Computed values

crystal  symmetry  case  method  remark  result
Rb3Er3PaS8  R-3m  -  HSE06  4f levels left out  calculated band-gap energy 1.87 eV
SrHfBi2  R-3m  -  r2SCAN+rVV10  -  reflectance dip wavelength 560 nm; reflectance at the dip minimum 33 %
Pb4SnSeTe4  I4mm  -  r2SCAN  -  effective mass of electrons 0.33 m0
La2Au2Sb  P4/mbm  -  r2SCAN+rVV10  -  real part of the dielectric constant at a wavelength of 633 nm -4.9; imaginary part of the dielectric constant at a wavelength of 633 nm 19
phosphorus pentafluoride (PF5)  P63/mmc  (11-23) facet  r2SCAN+rVV10  -  γ_surf 0.13 J/m2
C12H18Fe3N4O18  P-1  -  r2SCAN+U+rVV10  -  absolute difference between majority- and minority-spin VBM energies 0.27 eV; spin splitting between the conduction band edges 0.01 eV
ErFe2B2  I4/mmm  -  r2SCAN  -  mean interband ε″ (800–2500 nm) 28
NaCdCl3  R-3  -  r2SCAN+rVV10  -  E above hull 6 meV atom⁻¹; crystal binding energy relative to isolated atoms 2.99 eV per atom; density ρ 3.32 g/cm^3
Co3Pt2PdNi6  Pmm2  -  HSE06  -  magnetic moment 1.06 μB/atom
Mg2Pt3Al2  R-3m  -  r2SCAN  -  absorption cross section per particle volume (C_abs/V) for a small sphere immersed in water, 400 to 700 nm 21 μm²/μm³; absorption cross section per particle volume (C_abs/V) for a small sphere immersed in water, 700 to 1350 nm 5.6 μm²/μm³
Zr2GaN  P63/mmc  -  r2SCAN  -  imaginary dielectric function ε2 (interband only) at 0.5 eV 24; imaginary dielectric function ε2 (interband only) at 0.75 eV 25; imaginary dielectric function ε2 (interband only) at 1 eV 29; imaginary dielectric function ε2 (interband only) at 1.25 eV 28; imaginary dielectric function ε2 (interband only) at 1.5 eV 22; imaginary dielectric function ε2 (interband only) at 2 eV 22
wolframite-type gallium tantalate  -  Si_Ga center  r2SCAN with HSE06 band edges  -  (+/0) thermodynamic transition level above the valence band edge 4.49 eV; (+/0) thermodynamic transition level below the conduction band edge 0.65 eV
PbTe2  I4/mcm  -  r2SCAN+rVV10  -  magnetic moment 0.00 μB/atom
GeAs2Te4  R-3m  holes  r2SCAN + spin-orbit coupling  The undoped crystal's own electrons and holes change the coefficient by 10 μV/K or more up to 10¹⁸ per cm³ at 300 K, up to 10¹⁹ at 600 K and up to 10²⁰ at 900 K, and the second set's often at heavier doping and lower temperature too. Those values, of which some even have their sign reversed, hang on the gap, and on giving electrons and holes the same relaxation time. r2SCAN usually makes a gap too narrow. HSE06 gives these bands a gap of 0.31 eV  Seebeck coefficient α for a doping density of 1e+20/cm³ at 900 K 154 μV K⁻¹; Seebeck coefficient α for a doping density of 1e+21/cm³ at 900 K 106 μV K⁻¹
LaAsSe  Cmce  -  r2SCAN+rVV10  -  main component Vzz of the EFG tensor at La 4.62 ×10²¹ V/m²; electric field gradient asymmetry η at the lanthanum nucleus 0.44; absolute value of eQV_zz/h at the lanthanum nucleus 23.0 MHz; frequency of the uppermost La NQR line 4.84 MHz; main component Vzz of the EFG tensor at As -34.7 ×10²¹ V/m²; electric field gradient asymmetry η at the arsenic nucleus 0.20
K2TlTaO4  Fmm2  -  r2SCAN  -  E above hull 93 meV atom⁻¹; crystal binding energy relative to isolated atoms 5.06 eV per atom; density ρ 5.08 g/cm^3; formation energy E_f calculated with spin–orbit coupling (SOC) -2.155 eV per atom